crystal	space group	theory	result
Gd₂PCl₂	P3̄m1	r2SCAN+rVV10	occupation n_5d per Gd atom 1.9; occupied Gd 5d band centre relative to EF -3.72 eV; occupation n_4f per Gd atom 7.1; occupied Gd 4f band centre relative to EF -5.92 eV; occupation n_3p per P atom 3.8; occupied P 3p band centre relative to EF -3.24 eV
ScInS₂	R3m	r2SCAN	occupation n_3d per Sc atom 1.6; occupation n_5s per In atom 1.7; DOS-weighted average of E − E_VBM over occupied In 5s states -3.62 eV; occupation n_5p per In atom 1.0; occupation n_3p per S atom 4.8; DOS-weighted average of E − E_VBM over occupied S 3p states -3.20 eV
Y₅Cu₃	P1̄	r2SCAN	occupation n_4d per Y atom 2.1; occupied Y 4d band centre relative to EF -1.40 eV; occupation n_3d per Cu atom 9.7; occupied Cu 3d band centre relative to EF -3.37 eV
Sc₂AlGe₂	C2/m	r2SCAN	occupation n_3d per Sc atom 2.0; occupied Sc 3d band centre relative to EF -1.87 eV; occupation n_3p per Al atom 2.2; occupied Al 3p band centre relative to EF -4.40 eV; occupation n_4s per Ge atom 1.3; occupied Ge 4s band centre relative to EF -9.18 eV
Mg₇Zn₅	C2/m	r2SCAN	occupation n_3d per Zn atom 10; occupied Zn 3d band centre relative to EF -7.71 eV
BiZn2ScO6	R3	r2SCAN	occupation n_3d per Sc atom 1.2; DOS-weighted average of E − E_VBM over occupied Sc 3d states -2.77 eV; occupation n_2p per O atom 5.1; DOS-weighted average of E − E_VBM over occupied O 2p states -2.24 eV
Mn₅Fe₅Si₆	Amm2	r2SCAN	occupation n_3d per Mn atom 5.8; occupied Mn 3d band centre relative to EF -2.70 eV; occupation n_3d per Fe atom 7.0; occupied Fe 3d band centre relative to EF -2.73 eV; occupation n_3p per Si atom 3.1; occupied Si 3p band centre relative to EF -4.73 eV
Au₂HfGa	I4/mmm	r2SCAN	occupation n_5d per Au atom 9.5; occupied Au 5d band centre relative to EF -5.44 eV; occupation n_5d per Hf atom 3.1; occupied Hf 5d band centre relative to EF -3.24 eV; occupation n_4s per Ga atom 1.3; occupied Ga 4s band centre relative to EF -6.78 eV
Sr2RhZn3Sn4	P-4m2	r2SCAN	occupation n_4d per Rh atom 8.7; occupied Rh 4d band centre relative to EF -1.99 eV; occupation n_3d per Zn atom 10; occupied Zn 3d band centre relative to EF -7.78 eV; occupation n_5s per Sn atom 1.6; occupied Sn 5s band centre relative to EF -7.54 eV
Ti₅Fe₄Au	P4/mmm	r2SCAN	occupation n_3d per Ti atom 2.9; occupied Ti 3d band centre relative to EF -1.98 eV; occupation n_3d per Fe atom 6.9; occupied Fe 3d band centre relative to EF -2.09 eV; occupation n_5d per Au atom 9.6; occupied Au 5d band centre relative to EF -5.42 eV
Nb₂CoPt₅	Amm2	r2SCAN	occupation n_4d per Nb atom 4.2; occupied Nb 4d band centre relative to EF -3.59 eV; occupation n_3d per Co atom 7.7; occupied Co 3d band centre relative to EF -2.59 eV; occupation n_5d per Pt atom 8.9; occupied Pt 5d band centre relative to EF -4.17 eV
Ba₂MgRh₄Sb₃	P4̄m2	r2SCAN	occupation n_5p per Ba atom 6.0; occupied Ba 5p band centre relative to EF -13.32 eV; occupation n_4d per Rh atom 8.7; occupied Rh 4d band centre relative to EF -2.25 eV; occupation n_5s per Sb atom 1.6; occupied Sb 5s band centre relative to EF -9.91 eV
K2BaOsO5	Immm	r2SCAN	occupation n_2p per O atom 5.0; DOS-weighted average of E − E_VBM over occupied O 2p states -3.23 eV
K₃NpMo₂O₁₀	P1̄	r2SCAN+U	occupation n_3p per K atom 6.0; DOS-weighted average of E − E_VBM over occupied K 3p states -12.42 eV; occupation n_6d per Np atom 1.5; DOS-weighted average of E − E_VBM over occupied Np 6d states -3.95 eV; occupation n_5f per Np atom 3.8; DOS-weighted average of E − E_VBM over occupied Np 5f states -1.12 eV
Zr₂Ni₂Si	C2/c	r2SCAN	occupation n_4d per Zr atom 3.1; occupied Zr 4d band centre relative to EF -2.16 eV; occupation n_3d per Ni atom 8.8; occupied Ni 3d band centre relative to EF -2.48 eV; occupation n_3p per Si atom 3.2; occupied Si 3p band centre relative to EF -3.61 eV
Rb2AgAuBr6	I4/mmm	r2SCAN+rVV10	occupation n_4p per Rb atom 6.0; DOS-weighted average of E − E_VBM over occupied Rb 4p states -10.36 eV; occupation n_4d per Ag atom 9.7; DOS-weighted average of E − E_VBM over occupied Ag 4d states -3.55 eV; occupation n_5d per Au atom 9.3; DOS-weighted average of E − E_VBM over occupied Au 5d states -4.20 eV
Li₄OsO₅	I4/m	r2SCAN	occupation n_5d per Os atom 5.1; DOS-weighted average of E − E_VBM over occupied Os 5d states -5.37 eV; occupation n_2p per O atom 5.1; DOS-weighted average of E − E_VBM over occupied O 2p states -3.55 eV
LiZrPt	Cmcm	r2SCAN	occupation n_4d per Zr atom 3.0; occupied Zr 4d band centre relative to EF -2.47 eV; occupation n_5d per Pt atom 8.9; occupied Pt 5d band centre relative to EF -4.02 eV
Sr2Ru2Ga2C	C2/m	r2SCAN	occupation n_4d per Ru atom 7.4; occupied Ru 4d band centre relative to EF -2.40 eV; occupation n_4s per Ga atom 1.4; occupied Ga 4s band centre relative to EF -6.25 eV; occupation n_4p per Ga atom 2.4; occupied Ga 4p band centre relative to EF -1.90 eV
BaPuN₂	P6₃/mmc	r2SCAN	occupation n_5p per Ba atom 5.9; occupied Ba 5p band centre relative to EF -13.26 eV; occupation n_6d per Pu atom 1.7; occupied Pu 6d band centre relative to EF -2.67 eV; occupation n_5f per Pu atom 5.0; occupied Pu 5f band centre relative to EF -1.23 eV
ZrNiCu	Cmcm	r2SCAN	occupation n_4d per Zr atom 3.2; occupied Zr 4d band centre relative to EF -2.41 eV; occupation n_3d per Ni atom 8.8; occupied Ni 3d band centre relative to EF -2.31 eV; occupation n_3d per Cu atom 9.7; occupied Cu 3d band centre relative to EF -3.25 eV
NaPu(HF2)2F2	P21/c	r2SCAN+U	occupation n_2p per F atom 5.6; DOS-weighted average of E − E_VBM over occupied F 2p states -5.46 eV
C₁₂H₉Cl₂N₃O₄	P1̄	r2SCAN+rVV10	occupation n_2p per N atom 3.9; DOS-weighted average of E − E_VBM over occupied N 2p states -5.05 eV; occupation n_3p per Cl atom 5.0; DOS-weighted average of E − E_VBM over occupied Cl 3p states -3.23 eV
Cs₂CeNp₃O₁₂	R3̄m	r2SCAN+U	occupation n_6d per Np atom 1.6; DOS-weighted average of E − E_VBM over occupied Np 6d states -2.95 eV; occupation n_5f per Np atom 3.5; DOS-weighted average of E − E_VBM over occupied Np 5f states -1.21 eV; occupation n_2p per O atom 4.5; DOS-weighted average of E − E_VBM over occupied O 2p states -1.85 eV
Fr3Cu2Br7	I4/mmm	r2SCAN+rVV10	occupation n_3d per Cu atom 9.5; occupied Cu 3d band centre relative to EF -2.11 eV; occupation n_4p per Br atom 5.6; occupied Br 4p band centre relative to EF -1.94 eV
Cu₂PdGe	Fmmm	r2SCAN	occupation n_3d per Cu atom 9.8; occupied Cu 3d band centre relative to EF -3.12 eV; occupation n_4d per Pd atom 9.3; occupied Pd 4d band centre relative to EF -3.71 eV; occupation n_4s per Ge atom 1.5; occupied Ge 4s band centre relative to EF -9.26 eV
Rb₂LiRhBr₆	P3̄m1	r2SCAN+rVV10	occupation n_4p per Rb atom 6.0; DOS-weighted average of E − E_VBM over occupied Rb 4p states -9.84 eV; occupation n_4d per Rh atom 7.8; DOS-weighted average of E − E_VBM over occupied Rh 4d states -1.93 eV; occupation n_4p per Br atom 5.5; DOS-weighted average of E − E_VBM over occupied Br 4p states -2.06 eV
Zr₃NiIrAuZn₃	P6̄	r2SCAN	occupation n_4d per Zr atom 3.3; occupied Zr 4d band centre relative to EF -2.32 eV; occupation n_3d per Ni atom 8.9; occupied Ni 3d band centre relative to EF -2.10 eV; occupation n_5d per Ir atom 8.1; occupied Ir 5d band centre relative to EF -3.15 eV
C₈H₁₂O₆P₂	P2₁/c	r2SCAN+rVV10	occupation n_2p per O atom 5.0; DOS-weighted average of E − E_VBM over occupied O 2p states -4.01 eV
LiScGeS₃	P2₁/m	r2SCAN+rVV10	occupation n_3d per Sc atom 1.7; occupation n_4s per Ge atom 1.7; DOS-weighted average of E − E_VBM over occupied Ge 4s states -7.03 eV; occupation n_4p per Ge atom 2.0; occupation n_3p per S atom 4.8; DOS-weighted average of E − E_VBM over occupied S 3p states -3.01 eV
InGaS₂	I4/mcm	r2SCAN	occupation n_3p per S atom 4.6; occupied S 3p band centre relative to EF -3.43 eV
Fr₄K₂BiSb	P6̄m2	r2SCAN+rVV10	occupation n_5s per Sb atom 1.8; DOS-weighted average of E − E_VBM over occupied Sb 5s states -7.18 eV; occupation n_5p per Sb atom 4.7; DOS-weighted average of E − E_VBM over occupied Sb 5p states -0.40 eV